First-principles data

[r2SCAN shifted to the HSE06 gap] PuNaK2F8 [I4/mmm, no. 139]: ordinary index no at 589 nm (E ⊥ c) = 1.56, refractive index along the c axis at 589 nm = 1.57